{"formula": "a-Ta2O5", "case": "Au atom occupying a Ta site, mean over sites", "xc": "HSE06 hybrid DFT", "remark": "this method missed its lab check; a learned potential made the glass; only 2 of 6 sites gave a value", "ε_vert(-1→0) − E_VBM [eV]": 0.39, "vertical CTL (-1 → 0) depth from the CBM [eV]": 4.56}
{"formula": "amorphous ZrO2", "case": "Se on Zr's site, mean over sites", "xc": "HSE06 hybrid DFT", "remark": "this method missed its lab check; a learned potential made the glass; often inside a band", "ε_vert(0→+1) − E_VBM [eV]": -0.10, "vertical CTL (0 → +1) depth from the CBM [eV]": 5.31}
{"formula": "a-Si4N2O5", "case": "Ni interstitial, mean over sites", "xc": "HSE06 hybrid DFT", "remark": "this method missed its lab check in oxides; a learned potential made the glass; HSE06 spreads holes too much in silica; often inside a band", "ε_vert(+1→+2) − E_VBM [eV]": -0.61, "vertical CTL (+1 → +2) depth from the CBM [eV]": 6.01}
{"formula": "amorphous SnO2", "case": "holes trapped by the film itself, mean over sites", "xc": "HSE06 hybrid DFT", "remark": "this method missed its lab check; a learned potential made the glass; often inside a band", "ε_vert(+1→0) − E_VBM [eV]": 2.51, "vertical CTL (+1 → 0) depth from the CBM [eV]": -0.20}
{"formula": "a-SiO2", "case": "Cr atom occupying a Si site, mean over sites", "xc": "HSE06 hybrid DFT", "remark": "this method missed its lab check; a learned potential made the glass; HSE06 spreads holes too much in silica", "ε_vert(0→-1) − E_VBM [eV]": 5.97, "vertical CTL (0 → -1) depth from the CBM [eV]": 1.52, "ε_vert(-1→0) − E_VBM [eV]": 2.77, "vertical CTL (-1 → 0) depth from the CBM [eV]": 4.72, "ε_vert(-2→-1) − E_VBM [eV]": 5.41, "vertical CTL (-2 → -1) depth from the CBM [eV]": 2.09}
{"formula": "a-Al2SiO5", "case": "N atom occupying an O site, mean over sites", "xc": "HSE06 hybrid DFT", "remark": "this method missed its lab check; a learned potential made the glass; HSE06 spreads holes too much in silica; only 2 of 6 sites gave a value", "ε_vert(+1→0) − E_VBM [eV]": 5.59, "vertical CTL (+1 → 0) depth from the CBM [eV]": 0.13}